DFT results

At the r2SCAN level, the (103) facet of Zn<sub>2</sub>MnBa<sub>2</sub>As<sub>2</sub>O<sub>2</sub> (I4/mmm) shows a specific surface energy of 0.69 J/m^2.
According to PET-OMAD-S (machine-learned potential), AgPtY<sub>2</sub> (Fm-3m) has a Voigt–Reuss–Hill shear modulus of 36.28 GPa, a VRH Young's modulus of 96.88 GPa, a C<sub>11</sub> of 138.1 GPa, a C<sub>12</sub> of 78.06 GPa, a C<sub>44</sub> of 41.19 GPa and a Poisson's ratio (Voigt–Reuss–Hill average) of 0.335.